Crystal	Symmetry	System	Functional	Remark	Result
tetragonal VRh6Pd	P4/mmm, No. 123	-	r2SCAN	-	V 3d PDOS at E_F (states/eV/V atom) 0.65; Rh 4d PDOS at E_F (states/eV/Rh atom) 0.92; Pd 4d PDOS at E_F (states/eV/Pd atom) 0.76
MgMoB4	Immm	-	r2SCAN	-	4d orbital population per Mo atom (occupied states) 5.1; DOS-weighted average of E − E_F over occupied Mo 4d states -3.63 eV; 2p orbital population per B atom (occupied states) 2.7; DOS-weighted average of E − E_F over occupied B 2p states -5.15 eV
BiZrGe2O8	I-4m2	-	r2SCAN	-	E_f -2.06 eV per atom
Fm-3m PbSe (100) covered by Cmcm V2B3 (010)	-	-	r²SCAN+rVV10	this method failed a lab check: work of separation	work of separation W_sep 2.02 J/m²
Zr4O5N2	I4cm	-	HSE06	-	average volume per atom 11.8 Å^3/atom
cubic TiTaVIr	F-43m, No. 216	-	r2SCAN	-	single-crystal elastic constant C11 356 GPa; single-crystal elastic constant C12 144 GPa; single-crystal elastic constant C44 89.7 GPa
rock-salt BaO	Fm-3m	interstitial Li	the study of a defect (r²SCAN, against HSE06's band edges)	-	defect formation energy E_f (E_F at midgap, most favorable chemical potentials) -0.09 eV; interstitial E_f at E_F = E_g/2 (elemental chemical potential) -0.33 eV
triclinic C15H10N2OS	P-1, No. 2	-	r²SCAN with spin–orbit coupling	-	spin-splitting energy ΔE (VB) 0.00 meV; VB spin-splitting coefficient α 0.00 eV Å; spin-splitting energy ΔE (CB) 0.00 meV; conduction-band spin-splitting constant α 0.00 eV Å